Al3 As2 In1 P2 (Cmm2) by HSE06 -> volume of the conventional unit cell (16 atoms) 365.2 Å³
ZrTiW2N2 (Amm2) by MACE-MPA-0 (machine-learned potential) -> unit cell volume 159.6 Å³, number of atoms in the cell 12, volume per atom 13.30 Å³
Co (Pm-3n) by LDA -> unit-cell volume 82.71 Å³, number of atoms in the cell 8
Ge1 P3 Sb1 Si1 Zn2 (P1) by PET-OMat-S (machine-learned potential) -> unit cell volume 175.2 Å³, number of atoms in the cell 8
K1 Na3 Te2 (P-4m2) by PBE -> cell volume V 217.6 Å³, number of formula units Z 1, volume per atom 36.27 Å³
Ag2CuAsSe4 (I-4) by HSE06 -> volume of the conventional unit cell (Z = 2) 394.4 Å³, volume per atom 24.65 Å³
CaTiSb2 (R3m) by HSE12 -> cell volume V (hexagonal axes, 12 atoms) 317.2 Å³
UPAs (P4/nmm) by PET-OMat-S (machine-learned potential) -> unit cell volume (6 atoms) 118.1 Å³
Co3 Ru1 Y2 (R-3m) by r2SCAN -> volume of the conventional unit cell (hexagonal axes) 292.5 Å³, number of formula units Z 3
β-Sn (I41/amd) by PET-OMAD-S (machine-learned potential) -> unit cell volume 107.1 Å³, number of atoms in the cell 4, volume per atom 26.78 Å³
Al1 C4 Hf2 Ta1 (Pmmm) by HSE06 -> unit cell volume (Z = 1) 92.31 Å³, volume per atom 11.54 Å³
Hg1 La1 Pd3 Rh1 (R3m) by BEEF-vdW -> unit cell volume (hexagonal axes) 349.3 Å³, number of atoms in the cell 18
rock-salt BaSe (Fm-3m) by PBEsol -> unit-cell volume (8 atoms) 280.8 Å³
Cu2HfWO6 (R-3) by PBEsol -> volume of the unit cell (hexagonal axes, 30 atoms) 333.0 Å³
Ir1 Mg1 O6 Sr2 (Fm-3m) by r2SCAN -> volume of the unit cell 489.6 Å³, number of atoms in the cell 40
Ga1 In4 P2 Sb3 (Cm) by PBEsol -> unit cell volume (20 atoms) 588.7 Å³, volume per atom 29.43 Å³
Hg2 S1 Se1 (Cmmm) by r2SCAN+D3(BJ)-ATM -> unit-cell volume 460.7 Å³, number of formula units Z 4
In1 Ta1 V2 (R-3m) by r2SCAN -> volume of the conventional unit cell (hexagonal axes, Z = 6) 409.4 Å³, volume per atom 17.06 Å³
A15 Ti3Ir (Pm-3n) by LDA -> conventional cell volume 118.5 Å³, number of formula units Z 2
PdAg3 (P63/mmc) by r2SCAN -> volume of the unit cell 133.0 Å³, number of formula units Z 2
CdGeTe2 (Pnma) by r2SCAN+rVV10 -> volume of the unit cell (16 atoms) 505.9 Å³
Hg4ReO4 (Fddd) by r2SCAN -> unit cell volume (72 atoms) 1816 Å³
As6 Ga7 P1 (I-4m2) by HSE06 -> unit cell volume 631.6 Å³, number of formula units Z 2, volume per atom 22.56 Å³
O2 Pd1 Rb2 (Immm) by LDA -> cell volume (10 atoms) 167.1 Å³